* amorphous Si$_{0.73}$H$_{0.27}$ (2.288 g/cc): r2SCAN+rVV10 (remark: a learned potential made the glass) P 5.5 GPa
* amorphous Si$_{0.59}$C$_{0.41}$ (2.348 g/cc): r2SCAN+rVV10 (remark: a learned potential made the glass) P -6.5 GPa